DFT results

Q: What does MACE-MPA-0 (machine-learned potential) give for TaW4CrN6 [P-6m2]?
A: The enthalpy of formation is -0.40 eV atom⁻¹.

Task: estimate the r2SCAN+rVV10 result for the (100) C$_{13}$H$_{14}$Cl$_2$N$_2$Zn surface [P2$_1$/m] (Cl (out of C$_2$Cl) termination above Cl, ZnH$_2$, 2 H, C$_2$H$_2$, N$_2$H$_2$, 2 C (out of C$_2$Cl) and 2 H, from the bulk band edges).
Answer: surface ionization potential 7.96 eV

Task: estimate the r2SCAN+rVV10 result for IrSr$_3$ [R$\bar{3}$] (remark: with spin-orbit coupling).
Answer: decomposition energy (negative if stable) 121 meV/atom

Task: estimate the r2SCAN result for TiBaF$_6$ [Fm$\bar{3}$m].
Answer: avg. Bader vol. (Ba) 26.6 Å^3, avg. Bader vol. (Ti) 6.5 Å^3 and avg. Bader vol. (F) 17.1 Å^3

Q: What does r2SCAN give for Pb2OF2 [P42/nmc]?
A: The stiffness matrix element C$_{11}$ is 56.4 GPa, the stiffness matrix element C$_{12}$ is 20.7 GPa, the stiffness matrix element C$_{13}$ is 16.8 GPa, the stiffness matrix element C$_{33}$ is 81.8 GPa, the stiffness matrix element C$_{44}$ is 13.4 GPa and the stiffness matrix element C$_{66}$ is 22.1 GPa.

Q: What does r2SCAN+rVV10 shifted to the HSE06 gap give for Ti$_2$Ba$_5$As$_6$ [Pbam]?
A: The refractive index for 589 nm light polarised parallel to the a-axis is 3.53, the refractive index along the b axis at 589 nm is 3.71 and the c-axis refractive index at 589 nm is 3.53.

Task: estimate the HSE06 result for Ag5GaSi2O8 [P-4].
Answer: calculated band gap E$_g$ 1.94 eV

Task: estimate the r2SCAN result for BaWN3 [P1].
Answer: a-axis lattice constant 3.722 Å, b 6.610 Å and unit-cell parameter c 6.881 Å

Q: What does r2SCAN give for the (010) surface of BaRh2Si9 [C2/c] (ending in half a plane of Si over Ba)?
A: The work function is 4.49 eV.

Task: estimate the r2SCAN result for Al$_4$CoY$_2$Si$_2$ [I4/mmm].
Answer: avg. Bader vol. (Y) 16.1 Å^3, avg. Bader vol. (Co) 31.9 Å^3, avg. Bader vol. (Al) 8.7 Å^3 and avg. Bader vol. (Si) 31.1 Å^3

Task: estimate the HSE06 + SOC result for SnIn$_2$S [I$\bar{4}$2d].
Answer: intrinsic Seebeck coefficient along the a axis at 300 K -322 μV/K, intrinsic Seebeck coefficient along the a axis at 600 K -162 μV/K, intrinsic Seebeck coefficient along the a axis at 900 K -124 μV/K, thermoelectric power of the undoped crystal parallel to the c axis at 300 K -337 μV/K, thermoelectric power of the undoped crystal parallel to the c axis at 600 K -162 μV/K and thermoelectric power of the undoped crystal parallel to the c axis at 900 K -121 μV/K

Q: What does r2SCAN + SOC give for rhombohedral Cs2Ti(IO3)6 [No. 148]?
A: The valence-band spin splitting is 0.00 meV, the valence-band spin-splitting coefficient α is 0.00 eV Å, the conduction-band spin splitting is 0.00 meV and the CB spin-splitting coefficient α is 0.00 eV Å.